Calculated properties

As measured, LiAlO2 (phase not stated) has a standard entropy of 53.3 J/(mol K) (298 K). Within r2SCAN, harmonic, alpha-LiAlO2 [R-3m] is found to have a ratio of the lowest phonon gap's upper edge to its lower (1 if there is no gap) by r2SCAN of 1, a zero-point energy by r2SCAN of 85.3 meV per atom and a vibrational entropy at 298 K by r2SCAN of 46.0 J/(mol K).

Within r2SCAN, Cu5Pt2Mn [Pbam] is found to have an energy above hull of 22 meV/atom, a cohesive energy of 4.51 eV/atom, a states at Fermi level of 0.27 per eV per atom, an unenhanced Sommerfeld coefficient of 5.12 mJ/(mol K²), a density of 12.31 g/cm³ and a formation energy with spin-orbit coupling of -0.239 eV/atom.

Co2NdB2 [I4/mmm] was studied in PBEsol+DMFT, where its electronic heat capacity coefficient γ equals 4.780 mJ/(mol K²).

Within r2SCAN, Nb3Er2Ge4 [Pnma] is found to have an energy above hull of 0.0 meV/atom, a states at Fermi level of 0.33 per eV per atom, an unenhanced Sommerfeld coefficient of 6.93 mJ/(mol K²) and a density of 8.98 g/cm³.